Hf2Ru [#139] by SCAN -> unit cell volume 107.4 Å³, number of formula units Z 2
MnCoC [#14] by r2SCAN -> unit cell volume 117.2 Å³, number of formula units Z 4
dolomite CaMgC2O6 [R-3] by PBE -> unit cell volume (hexagonal axes) 331.4 Å³, number of atoms in the cell 30
LiSbSe2 [#166] by r2SCAN -> unit cell volume (hexagonal axes, Z = 3) 276.8 Å³, volume per atom 23.07 Å³
Ca2Y2HfSi3O13 [P-1] by r2SCAN+rVV10 -> unit cell volume 493.1 Å³, number of formula units Z 2
SrRh2GaGe [P4/nmm] by r2SCAN -> unit cell volume 187.0 Å³, number of formula units Z 2
HfTeS [P3m1] by r2SCAN -> unit cell volume (3 atoms) 84.09 Å³, volume per atom 28.03 Å³
Ba2AgN [#160] by PET-MAD-S 1.6+D3(BJ) (machine-learned potential) -> unit cell volume (hexagonal axes, 12 atoms) 337.9 Å³, volume per atom 28.16 Å³
Hg4At3Br5 [#8] by r2SCAN+D3(BJ) -> unit cell volume 874.6 Å³, number of formula units Z 2
GeSi2O6 [C222] by LDA -> unit cell volume 259.3 Å³, number of formula units Z 2
Mg2Zn4S3Te3 [#8] by r2SCAN -> unit cell volume 605.1 Å³, number of atoms in the cell 24
LaSeCl [Pnma] by HSE06 -> unit cell volume 302.7 Å³, number of formula units Z 4
Ba3SSe2 [#164] by vdW-DF3-opt2 -> unit cell volume (6 atoms) 208.4 Å³
La6ZnIn5 [#65] by PET-OMat-S (machine-learned potential) -> unit cell volume (24 atoms) 731.4 Å³
NiCuAl2 [#187] by LDA -> unit cell volume 49.39 Å³, number of formula units Z 1
MgRuIn [Pmmm] by PBEsol -> unit cell volume 60.43 Å³, number of atoms in the cell 3